Q: What does vdW-DF3-opt2 give for La3As2P (P-3m1)?
A: The volume of the conventional unit cell (6 atoms) is 171.1 Å³.

Q: What does DFT (PBEsol) give for tetragonal Mn4CoPd2Ni (#139)?
A: The volume of the conventional unit cell (Z = 2) is 210.0 Å³.